compound; symmetry; functional; remark; result
ordered Hf₀.₅Ti₀.₅TaN₂; No. 10; PBEsol; -; "conventional cell volume (8 atoms) 83.42 Å³; volume per atom 10.43 Å³"
LuMn₂Sn₂; No. 139; r2SCAN; not the ground state; cell volume (10 atoms) 219.8 Å³
Ni; -; PBEsol; -; volume of the unit cell (4 atoms) 41.54 Å³
Pb₄CGe₃; No. 38; PBEsol; -; "unit cell volume 445.8 Å³; number of formula units Z 2"
MgCo₂B₂; No. 139; TM; -; "unit cell volume 95.22 Å³; number of formula units Z 2"
NaGaSiGeO₆; No. 5; MACE-MPA-0 (machine-learned potential); -; "volume of the unit cell 458.9 Å³; number of formula units Z 4"
Mg₂W₃Si₄; No. 14; r2SCAN; -; "unit-cell volume (18 atoms) 276.3 Å³; volume per atom 15.35 Å³"
Sb; No. 229; WC; -; "conventional cell volume (2 atoms) 51.87 Å³; volume per atom 25.93 Å³"
Be₅ZnO₆; No. 157; MACE-MPA-0 (machine-learned potential); -; "conventional cell volume (12 atoms) 94.02 Å³; volume per atom 7.835 Å³"
K₄BiF; No. 63; r2SCAN+rVV10; -; "unit-cell volume 796.3 Å³; number of atoms in the cell 24"
TiTa₃C₄; No. 221; r2SCAN; -; "unit cell volume 87.12 Å³; number of formula units Z 1"
Ca₂Rh₂SiGeN₂; No. 11; r2SCAN+D3(BJ); -; "conventional cell volume 253.4 Å³; number of formula units Z 2; volume per atom 15.83 Å³"